Simulation summary

According to CHGNet 0.3.0 (machine-learned potential), La2Pd2O5 [No. 84] has a volume of the unit cell of 259.6 Å³ and a number of formula units Z of 2.
According to DFT (r2SCAN), NbRuRhAl [No. 99] has a volume of the unit cell (4 atoms) of 58.17 Å³ and a volume per atom of 14.54 Å³.